First-principles data

| Compound | Space group | Functional | Remark | Alloy formation enthalpy from the F-43m parent compounds TaRuSb and NbRuSb [meV atom⁻¹] |
|---|---|---|---|---|
| tantalum niobium ruthenium antimonide Ta3NbRu4Sb4 | P-43m | DFT-HSE06 | doubtful: it includes the strain energy of another functional's geometry | -1.078 |